zinc(II) sulfide (ZnS) in P63mc was studied in r²SCAN, where its phonon entropy S_ph(50 K) equals 6.0 J/(mol K), its phonon entropy S_ph(100 K) equals 18.6 J/(mol K), its phonon entropy S_ph(200 K) equals 41.6 J/(mol K), its phonon entropy S_ph(298 K) equals 58.8 J/(mol K), its phonon entropy S_ph(600 K) equals 91.8 J/(mol K) and its phonon entropy S_ph(1000 K) equals 116.8 J/(mol K). Experiment gives ZnS (cubic, F-43m) a standard entropy of 57.7 J/(mol K) (298 K).
Within r²SCAN, YGaTeO6 in P-31c is found to have a phonon entropy S_ph(50 K) of 8.1 J/(mol K), a phonon entropy S_ph(100 K) of 35.1 J/(mol K), a phonon entropy S_ph(200 K) of 99.0 J/(mol K), a phonon entropy S_ph(298 K) of 157.5 J/(mol K), a phonon entropy S_ph(600 K) of 288.9 J/(mol K) and a phonon entropy S_ph(1000 K) of 396.9 J/(mol K).
Ba2IrTaO6 in Fm-3m was studied in r²SCAN, where its phonon entropy S_ph(50 K) equals 16 J/(mol K), its phonon entropy S_ph(100 K) equals 62 J/(mol K), its phonon entropy S_ph(200 K) equals 154 J/(mol K), its phonon entropy S_ph(298 K) equals 228 J/(mol K), its phonon entropy S_ph(600 K) equals 381 J/(mol K) and its phonon entropy S_ph(1000 K) equals 503 J/(mol K).
SrIrTeO6 in P-31c was studied in r²SCAN, where its phonon entropy S_ph(50 K) equals 15.3 J/(mol K), its phonon entropy S_ph(100 K) equals 49.5 J/(mol K), its phonon entropy S_ph(200 K) equals 119.7 J/(mol K), its phonon entropy S_ph(298 K) equals 180.0 J/(mol K), its phonon entropy S_ph(600 K) equals 313.2 J/(mol K) and its phonon entropy S_ph(1000 K) equals 422.1 J/(mol K).
ErBi2O4Br in P4/mmm was studied in r²SCAN, where its phonon entropy S_ph(50 K) equals 28.8 J/(mol K), its phonon entropy S_ph(100 K) equals 80.0 J/(mol K), its phonon entropy S_ph(200 K) equals 164.8 J/(mol K), its phonon entropy S_ph(298 K) equals 228.8 J/(mol K), its phonon entropy S_ph(600 K) equals 356.0 J/(mol K) and its phonon entropy S_ph(1000 K) equals 455.2 J/(mol K).
Within r²SCAN, PbZnF6 in R-3 is found to have a phonon entropy S_ph(50 K) of 23.2 J/(mol K), a phonon entropy S_ph(100 K) of 70.4 J/(mol K), a phonon entropy S_ph(200 K) of 156.0 J/(mol K), a phonon entropy S_ph(298 K) of 220.8 J/(mol K), a phonon entropy S_ph(600 K) of 348.8 J/(mol K) and a phonon entropy S_ph(1000 K) of 448.8 J/(mol K).
ordered AgTe0.5S1.5 in Cc was studied in r²SCAN, where its phonon entropy S_ph(50 K) equals 27.0 J/(mol K), its phonon entropy S_ph(100 K) equals 55.5 J/(mol K), its phonon entropy S_ph(200 K) equals 96.3 J/(mol K), its phonon entropy S_ph(298 K) equals 123.6 J/(mol K), its phonon entropy S_ph(600 K) equals 174.3 J/(mol K) and its phonon entropy S_ph(1000 K) equals 212.1 J/(mol K).
Within r2SCAN+rVV10, SrSb2F12 in P-1 is found to have a phonon entropy S_ph(50 K) of 40 J/(mol K), a phonon entropy S_ph(100 K) of 120 J/(mol K), a phonon entropy S_ph(200 K) of 264 J/(mol K), a phonon entropy S_ph(298 K) of 376 J/(mol K), a phonon entropy S_ph(600 K) of 608 J/(mol K) and a phonon entropy S_ph(1000 K) of 792 J/(mol K).
AlMoO3 in P21/m was studied in r2SCAN+U, where its phonon entropy S_ph(50 K) equals 3.0 J/(mol K), its phonon entropy S_ph(100 K) equals 14.0 J/(mol K), its phonon entropy S_ph(200 K) equals 44.5 J/(mol K), its phonon entropy S_ph(298 K) equals 75.0 J/(mol K), its phonon entropy S_ph(600 K) equals 146.0 J/(mol K) and its phonon entropy S_ph(1000 K) equals 206.0 J/(mol K).
MnMo2O8 in P-1 was studied in r2SCAN+U+rVV10, where its phonon entropy S_ph(50 K) equals 13 J/(mol K), its phonon entropy S_ph(100 K) equals 46 J/(mol K), its phonon entropy S_ph(200 K) equals 123 J/(mol K), its phonon entropy S_ph(298 K) equals 191 J/(mol K), its phonon entropy S_ph(600 K) equals 348 J/(mol K) and its phonon entropy S_ph(1000 K) equals 478 J/(mol K).
Within r2SCAN+rVV10, AgCuZnGeTe4 in I-4 is found to have a phonon entropy S_ph(50 K) of 63.2 J/(mol K), a phonon entropy S_ph(100 K) of 147.2 J/(mol K), a phonon entropy S_ph(200 K) of 265.6 J/(mol K), a phonon entropy S_ph(298 K) of 340.8 J/(mol K), a phonon entropy S_ph(600 K) of 478.4 J/(mol K) and a phonon entropy S_ph(1000 K) of 579.2 J/(mol K).
Within r2SCAN+U, beta-ferrous sulphate (FeSO4) is found to have a phonon entropy S_ph(50 K) of 6.6 J/(mol K), a phonon entropy S_ph(100 K) of 27.6 J/(mol K), a phonon entropy S_ph(200 K) of 70.2 J/(mol K), a phonon entropy S_ph(298 K) of 105.0 J/(mol K), a phonon entropy S_ph(600 K) of 184.8 J/(mol K) and a phonon entropy S_ph(1000 K) of 253.8 J/(mol K). Measurements on FeSO4 (Cmcm) find a standard entropy of 121 J/(mol K) (298.15 K).
NaHF2 in Pnnm was studied in r²SCAN, where its phonon entropy S_ph(50 K) equals 6.8 J/(mol K), its phonon entropy S_ph(100 K) equals 25.2 J/(mol K), its phonon entropy S_ph(200 K) equals 60.0 J/(mol K), its phonon entropy S_ph(298 K) equals 85.2 J/(mol K), its phonon entropy S_ph(600 K) equals 138.0 J/(mol K) and its phonon entropy S_ph(1000 K) equals 183.2 J/(mol K). In the lab, NaHF2 (R-3m) shows a standard entropy of 90.9 J/(mol K) (298 K).
Ba6PtRu2O12Cl2 in P-3m1 was studied in r²SCAN, where its phonon entropy S_ph(50 K) equals 85 J/(mol K), its phonon entropy S_ph(100 K) equals 235 J/(mol K), its phonon entropy S_ph(200 K) equals 476 J/(mol K), its phonon entropy S_ph(298 K) equals 656 J/(mol K), its phonon entropy S_ph(600 K) equals 1019 J/(mol K) and its phonon entropy S_ph(1000 K) equals 1302 J/(mol K).
Within r2SCAN+rVV10, chalcopyrite ZnSiSb2 is found to have a phonon entropy S_ph(50 K) of 20.4 J/(mol K), a phonon entropy S_ph(100 K) of 53.2 J/(mol K), a phonon entropy S_ph(200 K) of 104.4 J/(mol K), a phonon entropy S_ph(298 K) of 139.6 J/(mol K), a phonon entropy S_ph(600 K) of 206.8 J/(mol K) and a phonon entropy S_ph(1000 K) of 256.8 J/(mol K).
AuSn in P21/m was studied in r²SCAN, where its phonon entropy S_ph(50 K) equals 23.8 J/(mol K), its phonon entropy S_ph(100 K) equals 50.8 J/(mol K), its phonon entropy S_ph(200 K) equals 83.2 J/(mol K), its phonon entropy S_ph(298 K) equals 102.6 J/(mol K), its phonon entropy S_ph(600 K) equals 137.4 J/(mol K) and its phonon entropy S_ph(1000 K) equals 162.8 J/(mol K). In experiments on AuSn (P63/mmc), the standard entropy is 93.7 J/(mol K) (298 K).
Within r²SCAN, Ca3(BH4)3(BO3) in Cmc21 is found to have a phonon entropy S_ph(50 K) of 13 J/(mol K), a phonon entropy S_ph(100 K) of 62 J/(mol K), a phonon entropy S_ph(200 K) of 172 J/(mol K), a phonon entropy S_ph(298 K) of 264 J/(mol K), a phonon entropy S_ph(600 K) of 486 J/(mol K) and a phonon entropy S_ph(1000 K) of 697 J/(mol K).
Within r²SCAN, CaAu in Cmcm is found to have a phonon entropy S_ph(50 K) of 16.6 J/(mol K), a phonon entropy S_ph(100 K) of 39.4 J/(mol K), a phonon entropy S_ph(200 K) of 69.8 J/(mol K), a phonon entropy S_ph(298 K) of 88.8 J/(mol K), a phonon entropy S_ph(600 K) of 123.2 J/(mol K) and a phonon entropy S_ph(1000 K) of 148.6 J/(mol K).
Within r2SCAN+rVV10, BiInTe in Pnma is found to have a phonon entropy S_ph(50 K) of 33.3 J/(mol K), a phonon entropy S_ph(100 K) of 70.8 J/(mol K), a phonon entropy S_ph(200 K) of 117.9 J/(mol K), a phonon entropy S_ph(298 K) of 146.7 J/(mol K), a phonon entropy S_ph(600 K) of 198.3 J/(mol K) and a phonon entropy S_ph(1000 K) of 236.4 J/(mol K).
Sr6GeO8 in Fm-3m was studied in r²SCAN, where its phonon entropy S_ph(50 K) equals 27 J/(mol K), its phonon entropy S_ph(100 K) equals 100 J/(mol K), its phonon entropy S_ph(200 K) equals 253 J/(mol K), its phonon entropy S_ph(298 K) equals 374 J/(mol K), its phonon entropy S_ph(600 K) equals 615 J/(mol K) and its phonon entropy S_ph(1000 K) equals 801 J/(mol K).
Mg2MnSbO6 in P1 was studied in r2SCAN+U, where its phonon entropy S_ph(50 K) equals 4 J/(mol K), its phonon entropy S_ph(100 K) equals 25 J/(mol K), its phonon entropy S_ph(200 K) equals 91 J/(mol K), its phonon entropy S_ph(298 K) equals 155 J/(mol K), its phonon entropy S_ph(600 K) equals 302 J/(mol K) and its phonon entropy S_ph(1000 K) equals 423 J/(mol K).
Na4HgAs2 in R-3m was studied in r2SCAN+rVV10, where its phonon entropy S_ph(50 K) equals 46.2 J/(mol K), its phonon entropy S_ph(100 K) equals 116.9 J/(mol K), its phonon entropy S_ph(200 K) equals 219.1 J/(mol K), its phonon entropy S_ph(298 K) equals 284.9 J/(mol K), its phonon entropy S_ph(600 K) equals 403.9 J/(mol K) and its phonon entropy S_ph(1000 K) equals 492.8 J/(mol K).
Within r²SCAN, KNaTeO3·3H2O in P31c is found to have a phonon entropy S_ph(50 K) of 27 J/(mol K), a phonon entropy S_ph(100 K) of 86 J/(mol K), a phonon entropy S_ph(200 K) of 190 J/(mol K), a phonon entropy S_ph(298 K) of 272 J/(mol K), a phonon entropy S_ph(600 K) of 447 J/(mol K) and a phonon entropy S_ph(1000 K) of 600 J/(mol K).
BaLaAgTe2S in Cmcm was studied in r2SCAN+rVV10, where its phonon entropy S_ph(50 K) equals 46.2 J/(mol K), its phonon entropy S_ph(100 K) equals 114.6 J/(mol K), its phonon entropy S_ph(200 K) equals 206.4 J/(mol K), its phonon entropy S_ph(298 K) equals 263.4 J/(mol K), its phonon entropy S_ph(600 K) equals 366.6 J/(mol K) and its phonon entropy S_ph(1000 K) equals 442.8 J/(mol K).